Computed values

## TaZrMoP3 in #146
DFT (r2SCAN) results
volume of the unit cell (hexagonal axes, Z = 3): 291.6 Å³

## UOs2Zn20 in #227
DFT (r2SCAN) results
unit cell volume (184 atoms): 2821 Å³

## C6H2B2Cl2S4 in #2
r2SCAN+D4 results
volume of the conventional unit cell: 287.1 Å³
number of atoms in the cell: 16

## BaSrZr2O6 in #65
DFT (PBEsol) results
cell volume V (20 atoms): 284.9 Å³
volume per atom: 14.25 Å³